## CeZnV₂O₈ (C2/m, No. 12)
HSE06 results
net moment: 0.00 μB/atom

## CaMgCu₂ (Pnma, No. 62)
r²SCAN results
states at the Fermi level: 0.39 per eV per atom